Crystal  Space group  Theory  Remark  Result
tetragonal K2Ba10Si4O18(O2)  P4/m  r²SCAN  -  total spin moment per formula unit 0.00 μB
trigonal TaTi2O6  P312  r²SCAN  another spin order may be lower  net magnetic moment 1.00 μB per formula unit
orthorhombic Al2HfO5  Cmcm  HSEsol  -  total spin moment per formula unit 0.00 μB
Cu2MgSiO4  Pmn21  r²SCAN  -  total magnetic moment per formula unit 0.00 μB
CdGa2SnAs4  I-42m  r²SCAN  -  net magnetic moment 0.00 μB per formula unit
triclinic Fe2As2N3Br3  P1  HSE06  -  magnetic moment 0.00 μB/formula unit
SrMnGe3O9  P-6c2  PBE+U  -  magnetic moment per formula unit 0.00 μB
Hf2TeS3  C2/m  r²SCAN+rVV10  -  magnetic moment 0.00 μB per formula unit
monoclinic Ca5ZnO6  C2/m  HSE06  -  total magnetic moment 0.00 μB per formula unit
trigonal Li14Cu2S9  P-3  r²SCAN  -  total spin moment per formula unit 2.0 μB
monoclinic Al2Se3  Cc  HSE06  -  total magnetic moment 0.00 μB per formula unit
orthorhombic BaCr5Fe3  Amm2  r²SCAN  the magnetic order is undecided  net magnetic moment 0.00 μB per formula unit
Ag2TcI6  R-3  HSE06+D3  -  net moment 0.00 μB/formula unit
BaInN  C2/m  r²SCAN+rVV10  -  magnetic moment 0.00 μB per formula unit
rhombohedral ScVO3  R3c  BLYP  another spin order may be lower  magnetic moment per formula unit 2.0 μB
Fe2PdCo3Ni3  P31m  PBEsol  another spin order may be lower  magnetic moment 12.67 μB per formula unit